First-principles data

With r2SCAN, we obtain for Y2MnIr3Ge4 in P-4m2 an energy above hull of 43 meV/atom, a cohesive energy of 5.60 eV/atom, a states at Fermi level of 0.51 per eV per atom, an unenhanced Sommerfeld coefficient of 12.1 mJ/(mol K²), a density of 10.22 g/cm³ and a formation energy with spin-orbit coupling of -0.755 eV/atom. Calculations on Ca2Ir2InAl3 in Cm with r2SCAN yield an energy above hull of 101 meV/atom, a cohesive energy of 4.65 eV/atom, a states at Fermi level of 0.47 per eV per atom, an unenhanced Sommerfeld coefficient of 8.80 mJ/(mol K²), a density of 6.66 g/cm³ and a formation energy with spin-orbit coupling of -0.694 eV/atom. With r2SCAN, we obtain for rock-salt CdSe an energy above hull of 104 meV/atom, a cohesive energy of 2.46 eV/atom, a states at Fermi level of 0.04 per eV per atom, an unenhanced Sommerfeld coefficient of 0.18 mJ/(mol K²) and a density of 6.92 g/cm³. As measured, CdSe (P63mc) has a cohesive energy of 108.8 kcal/mol, or 2.359 eV per atom. As measured, CdSe (cadmoselite, wurtzite type, P63mc) has a density of 5.66 g/cm³ (X-ray density). Calculations on Sc2Cu3Ga5 in Cmc21 with r2SCAN yield an energy above hull of 23 meV/atom, a cohesive energy of 3.82 eV/atom, a states at Fermi level of 0.36 per eV per atom, an unenhanced Sommerfeld coefficient of 8.5 mJ/(mol K²) and a density of 6.69 g/cm³.